Q: What does r2SCAN give for LaRu2In2B (space group P4/mmm)?
A: The La 5d orbital occupancy per atom is 2.0, the La 5d-band center vs. E_F (occupied states) is -2.54 eV, the La 4f orbital occupancy per atom is 0.2, the La 4f-band center vs. E_F (occupied states) is -1.39 eV, the Ru 4d orbital occupancy per atom is 7.3 and the Ru 4d-band center vs. E_F (occupied states) is -2.29 eV.

Q: What does r2SCAN give for Ra2LuReO6 (space group Fm-3m)?
A: The magnetization M is 0.00 μB/atom.

Task: estimate the r2SCAN result for ScMg6Ag (space group P-6m2).
Answer: principal EFG component V_zz at the Sc site 1.98 ×10²¹ V/m², Sc-site field-gradient asymmetry parameter 0.00, Sc quadrupolar coupling magnitude 10.5 MHz, highest ν_NQR(Sc) 2.25 MHz, principal EFG component V_zz at the Ag site -1.28 ×10²¹ V/m² and Ag-site field-gradient asymmetry parameter 0.00

Q: What does r²SCAN shifted to the HSE06 gap + spin-orbit coupling give for SrBiCuSe3 (space group P2_1/m)?
A: The calculated absorption threshold measured from the band-gap energy is 0.36 eV, the direct optical absorption onset E_onset at 10 μm⁻¹ is 2.10 eV, the α at 589 nm (direct transitions only) is 10 per μm and the theoretical maximum power conversion efficiency of a 0.5 μm thick solar cell from direct absorption is 23.7 %.

Task: estimate the r²SCAN+rVV10 result for single-layer PdS2 contacted by TaS2.
Answer: ideal work of separation (unrelaxed) 0.302 J/m^2, interlayer distance 3.062 Å, contact work function 6.123 eV and E_vac(with sheet) − E_vac(without sheet) -0.505 eV

As measured, BaO (Fm-3m) has a surface ionisation energy of 5 eV (photoemission threshold).
Task: estimate the r2SCAN result for the (11-24) surface of NiAs-type BaO (BaO termination above BaO, from the bulk band edges).
Answer: surface ionization energy 3.25 eV

Q: What does r²SCAN+rVV10 give for Eu2PI (space group R-3m)?
A: The reflectance at a wavelength of 450 nm is 24 %, the reflectance at a wavelength of 550 nm is 23 %, the reflectance at a wavelength of 633 nm is 21 % and the reflectance at a wavelength of 650 nm is 21 %.

Q: What does r2SCAN give for MnRhAs2 (space group P-3m1)?
A: The reflectance at a wavelength of 450 nm is 49 %, the reflectance at a wavelength of 550 nm is 52 %, the reflectance at a wavelength of 633 nm is 50 % and the reflectance at a wavelength of 650 nm is 52 %.